Na3NiO3 [P-1] by r²SCAN+U → energy above the hull (EAH) 19 meV atom⁻¹, calculated density 3.10 g/cm^3